[DFT (r2SCAN)] KInSiF6 in #149: main component Vzz of the EFG tensor at K = 3.44 ×10²¹ V/m², asymmetry parameter of the electric field gradient at K = 0.00, size of the K NMR quadrupolar coupling CQ = 5.02 MHz, highest pure quadrupole resonance frequency of potassium = 2.51 MHz, main component Vzz of the EFG tensor at In = 0.35 ×10²¹ V/m², asymmetry parameter of the electric field gradient at In = 0.00
[DFT (r2SCAN)] tantalum sulfide Ta5S8 in #12: calculated energy band gap = 0.00 eV
[DFT (r2SCAN)] Li(NH3)B3H8 in Cc (remark: signs depend on the cell's orientation): NLO coefficient d31 = 0.22 pm/V, NLO coefficient d32 = 0.11 pm/V, NLO coefficient d11 = -0.10 pm/V, NLO coefficient d33 = 0.10 pm/V, NLO coefficient d12 = -0.07 pm/V, NLO coefficient d13 = -0.04 pm/V
[r2SCAN+U] copper magnesium tungsten oxide CuMg2WO6 in #14: main component Vzz of the EFG tensor at Cu = -12.1 ×10²¹ V/m², asymmetry parameter of the electric field gradient at Cu = 0.16, size of the Cu NMR quadrupolar coupling CQ = 64.1 MHz, highest pure quadrupole resonance frequency of copper = 32.2 MHz, main component Vzz of the EFG tensor at Mg = 1.38 ×10²¹ V/m², asymmetry parameter of the electric field gradient at Mg = 0.74
[DFT (r2SCAN)] CaAuZnAl2 intermetallic in #107: C11 = 124 GPa, C12 = 36.1 GPa, C13 = 64.9 GPa, C33 = 125 GPa, C44 = 39.3 GPa, C66 = 37.1 GPa
[hybrid DFT (HSE06)] lithium phosphide Li3P7 in #19, sulfur incorporated on the phosphorus sublattice, crystallographic site 4a located at 0.03, 0.93, 0.23: ε(+1/-1) − Ev = 1.47 eV, Ec − ε(+1/-1) = 1.07 eV
[r2SCAN+rVV10] In2GaAs3 in I-4m2, neutral In vacancy, In-rich (remark: ends as As on In's site beside a vacancy of As): E_form = 3.00 eV
[r2SCAN+rVV10] strontium calcium magnesium arsenide SrCaMgAs2 in #36: C11 = 111 GPa, C12 = 35.5 GPa, C13 = 26.7 GPa, C22 = 87.9 GPa, C23 = 30.6 GPa, C33 = 50.6 GPa